Calculated properties

HSE06+D3(BJ) run on HfTaSeTe3 (P1) finished: conventional cell volume (6 atoms) = 149.8 Å³
B3LYP run on Li2Ti3Pd2AuInAl2 (P3m1) finished: cell volume = 180.8 Å³, number of atoms in the cell = 11
CHGNet 0.3.0 (machine-learned potential) run on TiCo3 (I4/mmm) finished: unit cell volume (8 atoms) = 93.18 Å³
GFN1-xTB (tight binding) run on In3BP4 (Pmm2) finished: unit cell volume (8 atoms) = 179.1 Å³
HSE run on MgLiCuSnS4 (I-4) finished: unit-cell volume (16 atoms) = 343.0 Å³
r²SCAN run on Ta2TiO6 (P42/mnm) finished: unit cell volume (Z = 2) = 208.0 Å³
GGA-PBEsol run on high-pressure hexagonal lithium carbonate finished: conventional cell volume (Z = 2) = 96.55 Å³, volume per atom = 8.046 Å³
PET-MAD-S 1.6 (machine-learned potential) run on strontium nitride (Sr3N2) (R-3c) finished: unit-cell volume (hexagonal axes, 30 atoms) = 676.7 Å³
r2SCAN+U run on MgNiO2 (I41/amd) finished: conventional cell volume (Z = 4) = 147.0 Å³, volume per atom = 9.190 Å³
PET-OMat-S+D3(BJ) (machine-learned potential) run on Hf3Si3N8 (R3) finished: volume of the unit cell (hexagonal axes, 42 atoms) = 485.6 Å³
GGA-PBEsol run on hexagonal-diamond germanium finished: unit-cell volume (4 atoms) = 91.77 Å³, volume per atom = 22.94 Å³
HSEsol run on hexagonal YPdAl finished: volume of the unit cell (Z = 3) = 174.5 Å³